{"formula": "CaIn2O4 (calcium indate)", "sg": "P2_1/m, No. 11", "xc": "HSE06", "calculated VBM–CBM gap [eV]": 3.54, "measured": "CaIn2O4 (Pnma): band gap 3.2 eV (powder, approximate, RuO2-loaded photocatalyst)"}
{"formula": "Al4ZnAg3La2", "sg": "P-4m2, No. 115", "xc": "r2SCAN", "average atomic basin volume of lanthanum from Bader analysis [Å3]": 23.4, "average atomic basin volume of silver from Bader analysis [Å3]": 28.8, "average atomic basin volume of zinc from Bader analysis [Å3]": 21.4, "average atomic basin volume of aluminum from Bader analysis [Å3]": 14.0}
{"formula": "half-Heusler HfCoSb", "sg": "F-43m", "case": "O on Sb's site", "xc": "r2SCAN with HSE06 band edges", "remark": "further charges may be stable", "zero-phonon line (ZPL) for electron capture at q = 0 [eV]": 0.80, "reorganization energy for electron capture by the q = 0 defect [eV]": 0.07, "emission peak energy for radiative electron capture in charge state 0 [eV]": 0.73, "300 K emission peak width (FWHM) for capture of a CBM electron by the 0 charge state [eV]": 0.14}
{"formula": "Zn4Mg2Se5Te", "sg": "P3, No. 143", "xc": "PBEsol", "formation energy [eV/atom]": -0.79}
{"formula": "Y2Ca3Si3O12", "sg": "Ia-3d, No. 230", "xc": "r2SCAN", "F_vib(50 K) [meV atom⁻¹]": 78, "F_vib(100 K) [meV atom⁻¹]": 77, "F_vib(200 K) [meV atom⁻¹]": 70, "F_vib(298 K) [meV atom⁻¹]": 56, "F_vib(600 K) [meV atom⁻¹]": -20, "F_vib(1000 K) [meV atom⁻¹]": -175}
{"formula": "In2SrAsP", "sg": "P2_1/m, No. 11", "xc": "r2SCAN+rVV10", "bulk modulus B [GPa]": 46}
{"formula": "hcp rhenium", "xc": "r2SCAN", "F_vib(50 K) [meV atom⁻¹]": 25, "F_vib(100 K) [meV atom⁻¹]": 21, "F_vib(200 K) [meV atom⁻¹]": -1, "F_vib(298 K) [meV atom⁻¹]": -34, "F_vib(600 K) [meV atom⁻¹]": -179, "F_vib(1000 K) [meV atom⁻¹]": -431}
{"formula": "In2SiS3", "sg": "P-1", "case": "(1-10) surface", "xc": "r2SCAN+rVV10", "surface energy σ [J/m²]": 0.24}
{"formula": "Rb2AgCuTe2", "sg": "P-6m2", "case": "on the lattice of K2AgCuTe2", "xc": "mBEEF", "effective mass of electrons [m_0]": 0.12}
{"formula": "GaNi12Sb3", "sg": "P4/mmm, No. 123", "xc": "r2SCAN", "electronic density of states at the Fermi level N(EF) [per eV per atom]": 0.54}
{"formula": "CuAu-ordered Ga2AsSb", "sg": "P-4m2", "xc": "PET-OMAD-S (machine-learned potential)", "remark": "without LO-TO splitting", "highest-frequency Γ mode without LO–TO splitting [cm^-1]": 237}
{"formula": "ZnPdTi", "sg": "Ama2, No. 40", "xc": "r2SCAN", "Ti 3d contribution to N(EF) in states per eV per Ti atom": 0.91, "Pd 4d contribution to N(EF) in states per eV per Pd atom": 0.11, "Zn 3d contribution to N(EF) in states per eV per Zn atom": 0.011}
{"formula": "TiMn3Na4Se8", "sg": "R-3m, No. 166", "xc": "r2SCAN", "saturation magnetisation μ_0M_s [T]": 0.44, "Fermi-level spin polarization [%]": 100}
{"formula": "Ir3Rh3La2B4", "sg": "P2/m, No. 10", "xc": "r2SCAN", "width of the hyperbolic region [eV]": 0.00, "interband ε2 averaged over 800–2500 nm": 23}
{"formula": "MoWSe2S2", "sg": "P3m1, No. 156", "xc": "r2SCAN with spin–orbit coupling", "energy separation of the spin-split valence bands [meV]": 440, "SOC-induced conduction-band spin splitting [meV]": 3}
{"formula": "Al4Pt", "sg": "I4/mmm, No. 139", "xc": "LDA", "lowest optical-branch frequency at the BZ center (negative for an imaginary mode) [cm^-1]": 70.79}
{"formula": "Al4Pd3MgCa2", "sg": "P-4m2, No. 115", "xc": "r2SCAN", "electric field gradient Vzz at Ca [×10²¹ V/m²]": 1.70, "η of the EFG at Ca": 0.30, "magnitude of e²qQ/h at the Ca site [MHz]": 1.67, "position of the highest-frequency peak in the calcium NQR spectrum [MHz]": 0.356, "electric field gradient Vzz at Mg [×10²¹ V/m²]": -0.17, "η of the EFG at Mg": 0.00}
{"formula": "SrAl2S4 (strontium thioaluminate)", "sg": "Cccm, No. 66", "xc": "HSE06", "calculated smallest valence-to-conduction band separation at the same k-point [eV]": 5.02, "calculated band gap with SOC [eV]": 5.00}
{"formula": "ZrGe5", "sg": "Cmcm, No. 63", "case": "NM calculation", "xc": "r2SCAN", "crystal density [g/cm^3]": 6.07, "atomisation energy per atom [eV/atom]": 4.35, "Fermi-level density of states [per eV per atom]": 0.197}
{"formula": "VTlO2F2", "sg": "P2_1/m, No. 11", "xc": "r2SCAN", "mean atomic volume [Å³/atom]": 16.1}
{"formula": "AlCoVLi", "sg": "F-43m, No. 216", "xc": "r2SCAN", "calculated VBM–CBM gap [eV]": 0.46}
{"formula": "UPTe", "sg": "I4/mmm, No. 139", "xc": "r2SCAN", "magnitude of the U spin magnetic moment with spin-orbit coupling [Bohr magnetons]": 1.91}
{"formula": "SnInS2Br", "sg": "P21/m", "case": "sheet, 2 layers", "xc": "rev-vdW-DF2", "surface electron affinity χ [eV]": 4.84}
{"formula": "rhombohedral barium bismuthate", "sg": "R-3, No. 148", "xc": "r2SCAN", "remark": "has imaginary modes", "static relative permittivity": 38.3, "measured": "BaBiO3 (C2/m): static permittivity 30.4"}
{"formula": "HfCuInSe3", "sg": "Cmcm, No. 63", "xc": "PBEsol", "formation energy [eV/atom]": -0.80}
{"formula": "AlZn2AgO4", "sg": "I-42m, No. 121", "xc": "PBEsol", "elastic stiffness coefficient c44 [GPa]": 31.20, "maximum zone-centre phonon frequency ω_max of the modelled cell [cm^-1]": 714.9, "Poisson's ratio (Voigt–Reuss–Hill average)": 0.404, "longitudinal sound velocity vl (polycrystalline) [km/s]": 5.575, "transverse acoustic velocity vT in polycrystalline form [km/s]": 2.240, "elastic-constant Debye temperature TD [K]": 329.3}
{"formula": "Bi2Mn2Ba", "sg": "I4/mmm, No. 139", "xc": "r2SCAN+rVV10", "C11 [GPa]": 77.6, "C12 [GPa]": 15.0, "C13 [GPa]": 28.5, "C33 [GPa]": 58.3, "C44 [GPa]": 16.5, "C66 [GPa]": 19.4}
{"formula": "NaN4H12B", "sg": "Cc, No. 9", "xc": "r2SCAN", "remark": "has imaginary modes", "largest imaginary phonon frequency [cm^-1]": -69, "highest phonon frequency ω_max [cm^-1]": 3502, "highest longitudinal-optic mode frequency at the Brillouin zone centre [cm^-1]": 3502}
{"formula": "Hf2ON2", "sg": "P1", "case": "interstitial H, in the growth that favours it most", "xc": "r2SCAN with HSE06 band edges", "ΔEf(q = +1) with the Fermi energy at the VBM [eV]": -1.11, "ΔEf(q = -1) with the Fermi energy at the VBM [eV]": 3.36}
{"formula": "Pt3IrSc2Si4", "sg": "P-4m2, No. 115", "xc": "r2SCAN", "shear modulus G [GPa]": 63.4, "Young modulus [GPa]": 171, "transverse contraction ratio": 0.35, "crystal density [g/cm^3]": 10.1, "bulk modulus (K) [GPa]": 187, "AU": 0.31}
{"formula": "K3Ta2TcO8F", "sg": "Cmmm", "xc": "r2SCAN", "crystal density [g/cm^3]": 6.27, "energy relative to competing phases [meV atom⁻¹]": 26, "atomisation energy per atom [eV/atom]": 5.87}
{"formula": "AmLi2F6", "sg": "P-31m, No. 162", "xc": "r2SCAN", "calculated smallest valence-to-conduction band separation at the same k-point [eV]": 1.15}